## AuCs4Cl3 [Im-3m], temperature: 600, bands: hse06, doping: 21
Boltzmann transport at a constant relaxation time (r2SCAN's bands fitted to HSE06's, with spin-orbit coupling) results
CRTA Seebeck coefficient α at an n-type doping level of 10²¹ cm⁻³ and 600 K: -104 μV K⁻¹
electron conductivity effective mass at n = 10²¹ cm⁻³ and 600 K: 0.73 mₑ
Fermi surface complexity factor at an electron concentration of 10²¹ cm⁻³ and 600 K: 4.2
maximum n-type power factor at 600 K (τ = 10 fs): 52.7 μW/(cm K²)
doping-optimised n-type power factor along the most favourable axis at 600 K for a 10 fs scattering time: 52.7 μW/(cm K²)
thermoelectric power factor (PF) anisotropy ratio, best/worst axis, with electron doping optimized for the best axis (T = 600 K): 1.0